According to r²SCAN+rVV10, triclinic C14H18Cl2N2Pd [P-1] has a principal EFG component V_zz at the N site of -3.86 ×10²¹ V/m², an EFG asymmetry parameter η at the N site of 0.14, a N quadrupolar coupling magnitude of 1.91 MHz, a frequency of the uppermost N NQR line of 1.49 MHz, a principal EFG component V_zz at the Cl site of 18.4 ×10²¹ V/m² and an EFG asymmetry parameter η at the Cl site of 0.16. According to r2SCAN, cubic CaScAl4 [F-43m] has a principal EFG component V_zz at the Ca site of 0.00 ×10²¹ V/m², a principal EFG component V_zz at the Sc site of 0.00 ×10²¹ V/m², a principal EFG component V_zz at the Al site of 0.65 ×10²¹ V/m², an EFG asymmetry parameter η at the Al site of 0.00, an Al quadrupolar coupling magnitude of 2.31 MHz and a frequency of the uppermost Al NQR line of 0.694 MHz.